First-principles data

NiTa₅ [No. 123]
functional: r2SCAN
cell volume V: 101.0 Å³
number of formula units Z: 1